Computed values

* GaAl₅As₆ in P3m1: GFN1-xTB (tight binding) unit-cell volume 264.6 Å³, number of formula units Z 1
* MnCo₇ in P6̄m2: PBEsol (remark: doubtful) conventional cell volume 82.49 Å³, number of atoms in the cell 8
* Na₂LaBiSe₄ in P2/m: HSE06 cell volume 221.7 Å³, number of formula units Z 1
* Y₂N in R3̄m: r2SCAN volume of the unit cell (hexagonal axes, Z = 3) 190.4 Å³, volume per atom 21.16 Å³
* dinickel boride (Ni₂B) in I4/mcm: PBEsol conventional cell volume (Z = 4) 101.9 Å³
* K₃YIr₂O₉ in P6₃/mmc: r2SCAN cell volume 440.7 Å³, number of atoms in the cell 30
* TiTaPt2AlCu3 in Pmm2: r2SCAN conventional cell volume 114.1 Å³, number of formula units Z 1
* HfMnGe in P-62m: r2SCAN unit cell volume (Z = 3) 149.1 Å³, volume per atom 16.57 Å³
* In₂PSb in P3m1: PBE+D3(BJ) unit cell volume 119.3 Å³, number of formula units Z 1, volume per atom 29.84 Å³
* Ta₄Mo₃ in I4/mmm: MACE-MPA-0 (machine-learned potential) volume of the unit cell 238.5 Å³, number of formula units Z 2
* Sc₂MgO₄ in R3m: PBEsol unit cell volume (hexagonal axes, Z = 3) 252.9 Å³
* ordered CdS₀.₅Se₀.₂₅Te₀.₂₅ in P4̄m2: Stillinger-Weber (force field) unit cell volume 221.0 Å³, number of atoms in the cell 8
* LiCd₂AlSe₄ in I4̄2m: r2SCAN+D3(BJ) cell volume V 408.1 Å³, number of atoms in the cell 16
* CsSnAsSe₃ in R3m: r2SCAN+rVV10 unit cell volume (hexagonal axes) 600.1 Å³, number of atoms in the cell 18
* Ti₂Ag₃ in I4/mmm: PET-OMat-S (machine-learned potential) unit-cell volume 174.7 Å³, number of atoms in the cell 10, volume per atom 17.47 Å³
* Mg₂Cd₂Zn₂Se₃S₃ in P1: LDA unit cell volume 276.4 Å³, number of atoms in the cell 12
* Mn3SnGe2 in P6/mmm: r2SCAN cell volume V 97.04 Å³, number of atoms in the cell 6, volume per atom 16.17 Å³
* ScZr₄TiGe₄ in P4/m: PBEsol unit-cell volume 184.8 Å³, number of atoms in the cell 10
* DyMnSi in Pnma: r2SCAN conventional cell volume 227.6 Å³, number of atoms in the cell 12, volume per atom 18.97 Å³
* MgHfZn in P4/nmm: r2SCAN+SOC unit cell volume 114.7 Å³, number of atoms in the cell 6, volume per atom 19.11 Å³
* NaBa₃BiO₆ in R3̄c: PBEsol volume of the unit cell (hexagonal axes) 1119 Å³, number of formula units Z 6
* TaNbCo4 in P63mc: r2SCAN cell volume 155.8 Å³, number of formula units Z 2
* Hf₄Ni₂Ga₅ in P2/m: r2SCAN conventional cell volume (Z = 1) 184.8 Å³
* Li₃Fe₂O₅ in C2/m: PBE+U conventional cell volume (Z = 4) 363.6 Å³, volume per atom 9.090 Å³